DFT results

## Ti2Ag3 (P4/nmm)
PBEsol+DMFT results
Sommerfeld coefficient γ: 17.580 mJ/(mol K²)

## NiPt3Si8 (Pm-3m)
PBEsol+DMFT results
Sommerfeld coefficient γ: 11.48 mJ/(mol K²)